Na$_3$Fe$_2$SbO$_6$ (C2/m) by r2SCAN+U -> antiferromagnetic transition temperature 9.0 K, molecular-field ordering temperature 27 K, Weiss constant θ 12 K, bandwidth of the spin-wave dispersion 5.8 meV, maximum spin wave speed c$_{max}$ 0.64 km s⁻¹, magnon velocity (minimum) 0.12 km s⁻¹
monoclinic K2RuCl4F2 (C2/m, no. 12) by r2SCAN -> antiferromagnetic transition temperature 17 K, molecular-field ordering temperature 25 K, Weiss constant θ -28 K, bandwidth of the spin-wave dispersion 6.8 meV, maximum spin wave speed c$_{max}$ 4.4 km s⁻¹, magnon velocity (minimum) 2.2 km s⁻¹